Calculated properties

Task: estimate the r²SCAN+rVV10 result for triclinic C10H8BCl2N2 (P-1).
Answer: effective hole mass 6° away from the [1−10] direction 0.82 m_e, effective hole mass 20° away from the [110] direction 3.5 m_e and out-of-plane hole effective mass (⊥ ab) 25 m_e

Task: estimate the r2SCAN result for orthorhombic Ta2Rh5Pt (Pbam).
Answer: perceptual lightness L* 82, a* (CIELAB colour) 0.00, CIE 1976 b* coordinate 1 and CIELAB chroma C* 1

Q: What does r2SCAN give for monoclinic CuBeGaSe3 (Cm)?
A: The Be rms displacement ⟨u²⟩^(1/2) per Cartesian component at 0 K is 7.0 pm, the Be rms displacement ⟨u²⟩^(1/2) per Cartesian component at 300 K is 10.2 pm, the Cu rms displacement ⟨u²⟩^(1/2) per Cartesian component at 0 K is 5.1 pm, the Cu rms displacement ⟨u²⟩^(1/2) per Cartesian component at 300 K is 11.8 pm, the Ga rms displacement ⟨u²⟩^(1/2) per Cartesian component at 0 K is 4.3 pm and the Ga rms displacement ⟨u²⟩^(1/2) per Cartesian component at 300 K is 9.3 pm.

Task: estimate the r²SCAN+rVV10 shifted to the HSE06 gap result for monoclinic Cs3Bi2PuS6 (C2/m).
Answer: refractive index n for 589 nm light polarised normal to (001) 2.37, refractive index for 589 nm light polarised parallel to the a-axis 2.55 and refractive index nb at 589 nm 2.56

Task: estimate the the study of adsorption in BEEF-vdW (on RPBE's structures) result for the (001) surface of monoclinic Fe3Pt5Al (C2) (slab: large).
Answer: BEEF-vdW error estimate for E_ads(O) 0.20 eV

Task: estimate the r2SCAN result for tetragonal BaCo4B4 (P42/n).
Answer: stiffness matrix element C11 275 GPa, stiffness matrix element C12 116 GPa, stiffness matrix element C13 109 GPa, stiffness matrix element C33 427 GPa, stiffness matrix element C44 100 GPa and stiffness matrix element C66 78.6 GPa

Task: estimate the r2SCAN result for tetragonal YRh2PtB (P4/mmm).
Answer: Y 4d projected DOS at the Fermi level (states/eV per Y atom) 0.008, Rh 4d projected DOS at the Fermi level (states/eV per Rh atom) 0.042, Pt 5d projected DOS at the Fermi level (states/eV per Pt atom) 0.022 and B 2p projected DOS at the Fermi level (states/eV per B atom) 0.029

Q: What does r²SCAN+rVV10 give for orthorhombic Ba2AgAs3 (Fmmm)?
A: The R at λ = 450 nm is 39 %, the R at λ = 550 nm is 43 %, the R at λ = 633 nm is 39 % and the R at λ = 650 nm is 38 %.

Q: What does r²SCAN+rVV10 give for orthorhombic CuAsS2 (Pnma)?
A: The average Cu Bader charge is 0.57 e, the average As Bader charge is 0.83 e and the average S Bader charge is -0.70 e.

Q: What does r2SCAN give for tetragonal BaPd4Ga4 (I4/m)?
A: The stiffness matrix element C16 is -10.7 GPa.

Q: What does r2SCAN give for the (11-20) surface of rhombohedral La3Pt4 (R-3) (terminated by a half-occupied layer of Pt over La)?
A: The Δz of surface Pt (positive away from the slab center) is -0.47 Å.

Task: estimate the LDA result for hexagonal dicobalt silicide (P-62m) (remark: doubtful: it includes the strain energy of another functional's geometry).
Answer: enthalpy of formation -0.42 eV per atom
As measured, Co2Si (Pnma) has a formation enthalpy of -117.2 kJ/mol (298 K).